First-principles data

Compound	Space group	System	Method	Remark	Result
La$_3$Ni$_8$Rh	R$\bar{3}$m, no. 166	-	r2SCAN	-	D(E$_F$) 0.58 per eV per atom
Ti$_4$Mn$_3$Co	Pmmm, no. 47	-	r2SCAN	-	Co local moment 1.29 μB
non-crystalline TiO$_2$-Ta$_2$O$_5$ (molar ratio 93.6:6.4)	-	-	r2SCAN+rVV10	a learned potential made the glass; this method failed its lab check; its conductivities tend to be low	thermal conductivity at 100 K from Allen-Feldman theory 0.469 W/(m·K); thermal conductivity at 150 K from Allen-Feldman theory 0.697 W/(m·K); thermal conductivity at 200 K from Allen-Feldman theory 0.866 W/(m·K); thermal conductivity at 250 K from Allen-Feldman theory 0.989 W/(m·K); thermal conductivity at 400 K from Allen-Feldman theory 1.19 W/(m·K); thermal conductivity at 500 K from Allen-Feldman theory 1.26 W/(m·K)
PbZnP$_2$O$_7$	P2$_1$/c, no. 14	-	r2SCAN shifted to the HSE06 gap + spin-orbit coupling	-	refractive index approximately perpendicular to (001) at a wavelength of 589 nm 1.81; index of refraction along b at a wavelength of 589 nm 1.82; n(589 nm) at 10° from the a axis 1.84
BaSbSe2F	P-1	holes	r2SCAN + spin-orbit coupling	The undoped crystal's own electrons and holes change the coefficient by 10 μV/K or more up to 10¹⁸ per cm³ at 900 K, and the second set's often at heavier doping and lower temperature too. Those values hang on the gap, and on giving electrons and holes the same relaxation time. r2SCAN usually makes a gap too narrow. HSE06 gives these bands a gap of 1.77 eV	thermopower S with 1e+18 carriers/cm³ at 600 K 744 uV/K; thermopower S with 1e+19 carriers/cm³ at 600 K 546 uV/K; thermopower S with 1e+20 carriers/cm³ at 600 K 348 uV/K; thermopower S with 1e+21 carriers/cm³ at 600 K 150 uV/K
ScInS$_2$	P6$_3$/mmc, no. 194	-	N12	-	B$_0$ 51 GPa
La$_{10}$MgTi$_7$O$_{30}$	P3, no. 143	-	r2SCAN	-	O 2p orbital occupancy per atom 4.8; centroid of the occupied O 2p PDOS (E$_{VBM}$ = 0) -2.16 eV
CaSc$_2$O$_4$(1 0 0) slab	Pnma, no. 62	-	r2SCAN+rVV10	-	specific surface energy 1.5 J m-2